ordered Ti₀.₂₅Zr₀.₇₅ [Pmm2] / DFT (PBEsol) / cell volume (4 atoms) 84.28 Å³ / volume per atom 21.07 Å³
KNaH₂O₂ [Pm] / DFT (PBEsol) / cell volume V 78.96 Å³ / number of formula units Z 1
Rh4Ni [I4/mmm] / r2SCAN meta-GGA / unit cell volume 131.0 Å³ / number of atoms in the cell 10 / volume per atom 13.10 Å³
PZO [Amm2] / MACE-MPA-0 (machine-learned potential) / cell volume V 152.6 Å³ / number of atoms in the cell 10
CsLuO2 [P63/mmc] / PET-OMAD-S (machine-learned potential) / cell volume (Z = 2) 137.7 Å³
LiInAg₆O₄ [R3̄m] / DFT (PBE) / cell volume V (hexagonal axes, Z = 3) 671.0 Å³
silver cyanide [R3m] / HSE06+D3 / unit cell volume (hexagonal axes, 9 atoms) 160.6 Å³
Rb₃Ti₈O₁₇ [Cm] / r2SCAN meta-GGA / conventional cell volume (56 atoms) 737.0 Å³ / volume per atom 13.16 Å³
Th₃RuIr₂Sn₃ [P6̄2m] / r2SCAN meta-GGA / cell volume V (9 atoms) 203.4 Å³
ordered Sc₀.₅Ga₀.₂₅Al₀.₂₅N [P4/mmm] / HSE06 hybrid DFT / cell volume V (8 atoms) 81.98 Å³ / volume per atom 10.25 Å³
Sn4S5Te3 [P3m1] / rev-vdW-DF2 / conventional cell volume (12 atoms) 313.7 Å³ / volume per atom 26.15 Å³
Sr2Ti3O8 [Cmm2] / HSE06 hybrid DFT / volume of the conventional unit cell (26 atoms) 307.3 Å³
CoFeIn2O6 [P3m1] / r2SCAN+U / unit cell volume 230.8 Å³ / number of atoms in the cell 20 / volume per atom 11.54 Å³
yttrium orthoaluminate [P6₃cm] / r2SCAN meta-GGA / cell volume 350.0 Å³ / number of atoms in the cell 30
Ga₂Se₅ [I4/m] / r2SCAN+rVV10 / unit cell volume (Z = 2) 340.8 Å³
BaPb₇Zn₄S₁₂ [Pm] / PET-OMat-S (machine-learned potential) / unit cell volume (24 atoms) 600.0 Å³
Li2Al2Te3Se [C2] / DFT (PBEsol) / cell volume 442.9 Å³ / number of atoms in the cell 16 / volume per atom 27.68 Å³
ZnTeO₄ [C2/c] / r2SCAN meta-GGA / cell volume V (Z = 4) 319.0 Å³
K₂FeSi₃O₉ [P1̄] / r2SCAN+U / cell volume 387.9 Å³ / number of formula units Z 2 / volume per atom 12.93 Å³
L11 CoPt / DFT (PBE) / volume of the conventional unit cell (hexagonal axes) 81.63 Å³ / number of atoms in the cell 6
BaIn4GeSi2 [P4/mmm] / BEEF-vdW / volume of the unit cell 219.6 Å³ / number of atoms in the cell 8
Y₁₂Bi₃RhSe₈ [C2/m] / r2SCAN meta-GGA / volume of the conventional unit cell 1246 Å³ / number of formula units Z 2 / volume per atom 25.96 Å³
TaV2Cr4Mo [Pmmm] / DFT (PBEsol) / volume of the unit cell (8 atoms) 103.0 Å³
In₃N₂P [P3m1] / DFT (PBEsol) / unit cell volume 110.5 Å³ / number of formula units Z 1